r²SCAN gives the (0001) facet of SrNi₄O₈ in R3̄m (on: cation) an adsorption energy of CO on a metal or metalloid ion of -0.40 eV.